First-principles data

[HSE06+SOC] Pt3Sb in I4/mmm, no. 139: undoped Seebeck coefficient (a, 300 K) = -10 μV/K, undoped Seebeck coefficient (a, 600 K) = -13 μV/K, undoped Seebeck coefficient (a, 900 K) = -10 μV/K, undoped Seebeck coefficient (c, 300 K) = 28 μV/K, undoped Seebeck coefficient (c, 600 K) = 41 μV/K, undoped Seebeck coefficient (c, 900 K) = 48 μV/K
[r2SCAN] Al10Ge2O19 in Cmc21, no. 36: elastic constant (C44) = 72.2 GPa, elastic constant (C55) = 95.5 GPa, elastic constant (C66) = 67.7 GPa
[r2SCAN] GaIn3N2As2 in Cmm2, no. 35, neutral nitrogen vacancy (VN), 32-atom cell, from the pure elements: defect formation energy = 0.39 eV
[r2SCAN+rVV10] Pt2KSe3 in R-3m, no. 166, at 600 K: median free path (heat carriers) = 29 nm, median speed (heat carriers) = 1.7 km/s, median lifetime (heat carriers) = 16 ps